Calculated properties

When La6WO12 (R-3) is calculated with r2SCAN, the CBM effective mass is 11.00 m_e.
When BiRh<sub>2</sub>Se<sub>2</sub> (P2<sub>1</sub>/m) is calculated with r2SCAN, the R at λ = 450 nm is 46 %, the R at λ = 550 nm is 53 %, the R at λ = 633 nm is 52 % and the R at λ = 650 nm is 53 %.
We ran r2SCAN on BaCa2Mg (P4mm) and found that its ΔH<sub>f</sub> is -0.02 eV/atom.
We ran r2SCAN on LaRuZn<sub>2</sub> (C2/c) and found that its per-atom electron population of the occupied La(5d) states is 2.5, its occupied La 5d band center relative to the Fermi level is -2.36 eV, its per-atom electron population of the occupied La(4f) states is 0.3, its occupied La 4f band center relative to the Fermi level is -1.54 eV, its per-atom electron population of the occupied Ru(4d) states is 7.6 and its occupied Ru 4d band center relative to the Fermi level is -2.00 eV.
We ran r2SCAN on chalcopyrite zinc silicon nitride (300 K) and found that its κ<sub>L</sub> is 54 W m⁻¹ K⁻¹, its monoisotopic lattice thermal conductivity is 57 W m⁻¹ K⁻¹, its lattice thermal conductivity at a crystallite size of 100 nm is 13 W m⁻¹ K⁻¹, its phonon thermal diffusivity D<sub>ph</sub> is 21 mm²/s, its isochoric heat capacity per unit volume is 2.55 MJ/(m³ K) and its C<sub>v</sub>-weighted anharmonic phonon linewidth as % of frequency is 0.70.
We ran r2SCAN+rVV10 on Pm-3m TmAu(111) on P63/mmc Mg(0001) and found that its work of separation (WoS) is 2.00 J m-2, its shortest interfacial contact distance is 2.64 angstrom and its contact potential V<sub>c</sub> is 0.000709 eV.
When F on Te's site in HgZn2Te3 (Cc) (site 4a at 0.14 0.09 0.39, in the growth that favours it most) is calculated with r2SCAN+rVV10 with HSE06 band edges, the midgap formation energy is 1.44 eV.
When HfZr<sub>2</sub>Pd (P4/mmm) is calculated with r2SCAN, the resistivity–mean free path product along the worst axis is 13.8 ×10⁻¹⁶ Ω m².
We ran r2SCAN with spin–orbit coupling on glaserite-type K<sub>3</sub>YV<sub>2</sub>O<sub>8</sub> and found that its spin splitting of the valence band is 0.00 meV, its valence-band spin-splitting strength α<sub>v</sub> is 0.00 eV Å, its spin-splitting energy ΔE (CB) is 0.00 meV and its k-linear conduction-band spin-splitting coefficient is 0.00 eV Å.
We ran r2SCAN on BaAgInSn<sub>2</sub> (I4mm) and found that its modulus of rigidity is 17.9 GPa, its Young's modulus is 47.9 GPa, its negative ratio of transverse to axial strain is 0.34, its volumetric mass density is 6.91 g/cm^3, its modulus of hydrostatic compression is 48.7 GPa and its universal anisotropy index (5G_V/G<sub>R</sub> + K<sub>V</sub>/K<sub>R</sub> − 6) is 0.75.
When Ca<sub>2</sub>La<sub>8</sub>Cr<sub>5</sub>Ti<sub>5</sub>O<sub>30</sub> (P-1) is calculated with r2SCAN+U shifted to the HSE06 gap, the calculated E<sub>onset</sub> − E<sub>g</sub> is 0.37 eV, the direct optical absorption onset E<sub>onset</sub> at 10 μm⁻¹ is 1.59 eV, the α<sub>dir</sub>(589 nm) is 7.3 per μm and the ideal PCE at 0.5 μm absorber thickness (direct transitions only) is 21.0 %.
When half-Heusler ScNiSb (F-43m) is calculated with r2SCAN, the scandium phonon band centre is 223 cm⁻¹, the nickel phonon band centre is 183 cm⁻¹ and the antimony phonon band centre is 146 cm⁻¹.
We ran r2SCAN on MgNbNi<sub>6</sub> (P4/mmm) and found that its resistivity–mean free path product along the worst axis is 37.6 ×10⁻¹⁶ Ω m² and its current spin polarisation P is -8 %.
When La3Si6N11 (P4bm) is calculated with HSE06, the ion-clamped dielectric constant is 4.84, the frequency of the lowest-lying optic mode at the zone centre is 78 cm⁻¹ and the frequency of the highest optical mode at the Γ point (LO–TO splitting included) is 1176 cm⁻¹.
We ran r2SCAN on Ru-99 Moessbauer spectrometry of Hf<sub>6</sub>RuSb<sub>2</sub> (P-62m) and found that its Ru Mössbauer isomer shift with respect to ruthenium metal is 0.27 mm/s, its Ru quadrupole coupling constant is 1.40 mm/s, its V<sub>zz</sub> at the Ru nucleus is 18.1 ×10²¹ V/m² and its EFG asymmetry parameter η at the Ru site is 0.00.
When La2Rh3PdSn2 (P3m1) is calculated with r2SCAN, the lightness (L*) is 76, the a* value is 0.00, the b* is 3 and the chroma (C*<sub>ab</sub>) is 3.